Crystal & Space group & Functional & Result \\
\hline
Sr₂RhAuIn₄ & Amm2, no. 38 & r2SCAN & energy above the hull (EAH) 17 meV per atom; cohesive energy per atom 3.38 eV per atom; density of states at the Fermi energy 0.43 per eV per atom; Sommerfeld constant without mass enhancement 8.00 mJ/(mol K²); density 7.76 g/cm3; energy of formation including the spin-orbit interaction -0.633 eV per atom \\
Sc₄GeTe₄ & C2/m, no. 12 & r²SCAN+rVV10, quasi-harmonic to first order, at constant pressure, with the electrons' part, if any & heat capacity at constant pressure at room temperature (r2SCAN) 217.8 J/(mol K) \\
Li₄Sr₂PbSn & Pmm2, no. 25 & r2SCAN & energy above the hull (EAH) 0.0 meV per atom; cohesive energy per atom 2.54 eV per atom; density of states at the Fermi energy 0.08 per eV per atom; Sommerfeld constant without mass enhancement 1.60 mJ/(mol K²); density 4.15 g/cm3; energy of formation including the spin-orbit interaction -0.545 eV per atom \\
BaRh₂Sn & R3̄m, no. 166 & r2SCAN & cohesive energy per atom 4.54 eV per atom; density of states at the Fermi energy 0.70 per eV per atom; Sommerfeld constant without mass enhancement 6.56 mJ/(mol K²); density 7.57 g/cm3; energy of formation including the spin-orbit interaction -0.493 eV per atom \\
TiPt2Al & Fm-3m & PBEsol+DMFT & coefficient of the T-linear term in the electronic heat capacity 8.100 mJ/(mol K²) \\
Lu₆RuO₁₂ & R3̄, no. 148 & r2SCAN & energy above the hull (EAH) 3 meV per atom; cohesive energy per atom 6.75 eV per atom; density of states at the Fermi energy 0.49 per eV per atom; Sommerfeld constant without mass enhancement 22.0 mJ/(mol K²); density 9.31 g/cm3 \\
SrNp₄O₁₂ & C2/m, no. 12 & r2SCAN & energy above the hull (EAH) 64 meV per atom; cohesive energy per atom 6.29 eV per atom; density of states at the Fermi energy 0.09 per eV per atom; Sommerfeld constant without mass enhancement 3.6 mJ/(mol K²); density 6.95 g/cm3; energy of formation including the spin-orbit interaction -3.201 eV per atom \\
Ag₃CrF₆ & R3̄c, no. 167 & r²SCAN+U & vibrational entropy at 50 K 58 J/(mol K); vibrational entropy at 100 K 134 J/(mol K); vibrational entropy at 200 K 252 J/(mol K); vibrational entropy at 298 K 336 J/(mol K); vibrational entropy at 600 K 499 J/(mol K); vibrational entropy at 1000 K 623 J/(mol K) \\